Computed values

Sc2IrNi2Pt [P1] was studied in PET-OMat-S (machine-learned potential), where its volume of the unit cell (Z = 2) equals 185.3 Å³ and its volume per atom equals 15.44 Å³.
hexagonal WC [P-6m2] was studied in r²SCAN, where its unit-cell volume equals 20.84 Å³ and its number of atoms in the cell equals 2.
Within r²SCAN, tetragonal Sr2La2CuO2N2 [I4/mmm] is found to have a volume of the unit cell (18 atoms) of 311.8 Å³.
Within DFT-LDA, orthorhombic Sn2Ge3Si3 [Cmm2] is found to have a unit cell volume of 374.9 Å³, a number of formula units Z of 2 and a volume per atom of 23.43 Å³.
Within r²SCAN, rhombohedral In6WO12 [R-3] is found to have a unit cell volume (hexagonal axes) of 706.7 Å³ and a number of formula units Z of 3.
Within HISS, tetragonal YPt2Cu [P4/mmm] is found to have a conventional cell volume (4 atoms) of 66.57 Å³.
Within SevenNet-0 (machine-learned potential), hexagonal NaInPCl [P-6m2] is found to have a unit cell volume (4 atoms) of 128.3 Å³ and a volume per atom of 32.09 Å³.
trigonal In6Zr9N13 [P-3m1] was studied in r²SCAN, where its unit cell volume equals 429.5 Å³ and its number of formula units Z equals 1.
tetragonal Sc3Pd2Zn [P4/mmm] was studied in GGA-PBEsol, where its conventional cell volume (Z = 1) equals 105.4 Å³ and its volume per atom equals 17.56 Å³.
tetragonal Ti2FeIn [P4/mmm] was studied in GGA-PBEsol, where its volume of the unit cell (Z = 1) equals 62.20 Å³.
rhombohedral Ti2Fe2Ru2SnSb [R-3m] was studied in r²SCAN, where its volume of the conventional unit cell (hexagonal axes, 24 atoms) equals 353.3 Å³.
Within PET-MAD-S 1.6 (machine-learned potential), tetragonal FrK2NbO4 [I-42m] is found to have a unit-cell volume (16 atoms) of 354.4 Å³.
Within r²SCAN, Na5SiO3N [P21/m] is found to have a volume of the conventional unit cell of 253.4 Å³ and a number of atoms in the cell of 20.
tetragonal Ti2MoSi [P4_2/mmc] was studied in GGA-PBEsol, where its volume of the unit cell (Z = 2) equals 117.0 Å³.
rhombohedral VCr2AlO6 [R3] was studied in GGA-PBE (remark: not the ground state), where its conventional cell volume (hexagonal axes, Z = 3) equals 291.8 Å³.
monoclinic As2SSeBr2 [P2_1/m] was studied in r²SCAN+D3(BJ)-ATM, where its unit cell volume (Z = 2) equals 302.5 Å³.
trigonal GaAl2N3 [P3m1] was studied in GGA-PBE, where its cell volume (6 atoms) equals 66.12 Å³.
monoclinic In3GaTeSe3 [Pm] was studied in HSE06+D3, where its cell volume equals 486.6 Å³ and its number of formula units Z equals 2.
Within r²SCAN+U, tetragonal Fe4OF6 [P4_2/nmc] is found to have a conventional cell volume of 248.8 Å³, a number of formula units Z of 2 and a volume per atom of 11.31 Å³.
trigonal Cu2Pt3 [P-3m1] was studied in r²SCAN, where its cell volume equals 74.39 Å³ and its number of formula units Z equals 1.
Within r²SCAN, tetragonal SrYCu2O5 [P4/mmm] is found to have a unit-cell volume of 107.0 Å³ and a number of atoms in the cell of 9.
tetragonal Au2RuO6 [P-4n2] was studied in r²SCAN+U, where its cell volume V (Z = 4) equals 460.8 Å³ and its volume per atom equals 12.80 Å³.
Cu3NiTe3Se [R3m] was studied in GGA-PBEsol, where its cell volume V (hexagonal axes, 24 atoms) equals 515.8 Å³.
Within r²SCAN, cubic Ru2AlSi [Fm-3m] is found to have a cell volume V (Z = 4) of 202.2 Å³.